Calculations on Tl2MoCl2F4 (space group C2/m) with HSE06 yield a maximum absolute local magnetic moment on Mo (atomic-sphere integration) of 1.05 μB.

Calculations on the tetragonal AgGaSe₂(101)/SiC(110) (F4̄3m) interface with r2SCAN+rVV10 yield a W_sep of 1.28 J/m^2, a closest atomic contact across the interface of 1.99 Å and a potential step due to the interface dipole of -0.23 eV.

Calculations on a tetragonal BaCuFTe(102) slab (space group P4/nmm, No. 129) (CuF termination above BaTe, from the bulk band edges) with r2SCAN yield a surface electron affinity of 2.43 eV.

Calculations on monoclinic NiPTa₂ (space group P2₁/m, No. 11) with r2SCAN yield a theoretical band-gap energy of 0.00 eV.